Calculated properties

crystal	symmetry	method	formation energy from the elements [eV/atom]	experimental value
A15 GaNb3	-	SevenNet-l3i5 (machine-learned potential)	-0.17	-
C8H7KO2S	P2_1/c	r²SCAN+rVV10	-0.32	-
GaLi4O8Rh3	R-3m	DFT-r2SCAN	-1.62	-
LaP3Sc2	P-3m1	DFT-r2SCAN	-1.67	-
MgCd5S4Te2	P3m1	MACE-MPA-0 (machine-learned potential)	-0.64	-
Ca2AgSn2	P4/mbm	DFT-r2SCAN	-0.54	-
CdSe4TeZn4	Imm2	DFT-r2SCAN	-0.75	-
SrAg2InF8	P-1	DFT-r2SCAN	-2.49	-
triclinic CuO4W	P-1	r²SCANh	-1.80	formation enthalpy = -1105 kJ/mol, or -1.9088 eV/atom (298 K)
K3Mo10O30	C2/m	r²SCAN+U	-2.01	-
BaK3Te7Y3	P3m1	DFT-r2SCAN	-1.68	-
NiO7P2Sr	P2_1/c	r²SCAN+U	-2.62	-